Task: estimate the r2SCAN result for Sc₆AsTe₃S₂ [C2/m, No. 12].
Answer: E_above_hull 51 meV atom⁻¹, atomisation energy per atom 4.95 eV atom⁻¹, electronic density of states at the Fermi level N(E_F) 0.44 per eV per atom, unrenormalized Sommerfeld coefficient γ_0 12.5 mJ/(mol K²), calculated density 5.01 g/cm3 and E_form (SOC) -1.633 eV atom⁻¹

Task: estimate the r2SCAN result for LaIn₇ [Fm3̄m, No. 225].
Answer: E_above_hull 61 meV atom⁻¹, atomisation energy per atom 2.84 eV atom⁻¹, electronic density of states at the Fermi level N(E_F) 0.52 per eV per atom, unrenormalized Sommerfeld coefficient γ_0 9.76 mJ/(mol K²) and calculated density 7.21 g/cm3

Task: estimate the r2SCAN result for Ba₂CaSeO₆ [Fm3̄m, No. 225].
Answer: softest optical mode frequency at q = 0 (negative if unstable) 118.2 cm-1, directionally averaged linear coefficient of thermal expansion (CTE) at 300 K 10.20 10⁻⁶/K, Grüneisen coefficient at a temperature of 300 K 1.609, heat capacity C_p at 300 K 199.9 J/(mol K) and entropy at 298.15 K 215.4 J/(mol K)

Q: What does r2SCAN give for BaIn₂ [Imma, No. 74]?
A: The E_above_hull is 0.0 meV atom⁻¹, the atomisation energy per atom is 2.93 eV atom⁻¹, the electronic density of states at the Fermi level N(E_F) is 0.19 per eV per atom, the unrenormalized Sommerfeld coefficient γ_0 is 1.32 mJ/(mol K²) and the calculated density is 6.23 g/cm3.